Calculated properties

formula & symmetry & theory & remark & result \\
\hline
Si2GeC & P-4m2 & GFN1-xTB (tight binding) & - & unit cell volume (4 atoms) 65.24 Å³; volume per atom 16.31 Å³ \\
ordered Mg0.25Zn0.75O & R3m & r²SCAN & - & unit cell volume (hexagonal axes) 283.3 Å³; number of atoms in the cell 24 \\
LaZrN2Cl & P3m1 & r²SCANh & - & unit cell volume 93.80 Å³; number of formula units Z 1; volume per atom 18.76 Å³ \\
ZnCN2 & I-4m2 & r²SCAN & - & conventional cell volume (8 atoms) 103.9 Å³ \\
Ag2NiSn & F-43m & WC & - & cell volume (16 atoms) 264.4 Å³ \\
Sb3Al3P5As & Pmm2 & MACE-MPA-0 (machine-learned potential) & - & cell volume V 300.3 Å³; number of formula units Z 1 \\
In5P2Bi2Sb & C2 & PBEsol & - & unit-cell volume (20 atoms) 632.3 Å³ \\
CuRh2O4 & Fd-3m & LDA & doubtful & cell volume V 590.7 Å³; number of atoms in the cell 56 \\
Sr2CuTaO6 & I4/m & r²SCAN+U & - & unit cell volume 244.0 Å³; number of formula units Z 2; volume per atom 12.20 Å³ \\
Sr2Sc2O5 & P21/c & r²SCAN+rVV10 & - & conventional cell volume (Z = 8) 1005 Å³ \\
La3NiCu3 & C2/m & r²SCAN & - & conventional cell volume (Z = 4) 636.4 Å³ \\
CrRh4NiAl2 & P4/mmm & PBEsol & - & unit cell volume 103.6 Å³; number of formula units Z 1 \\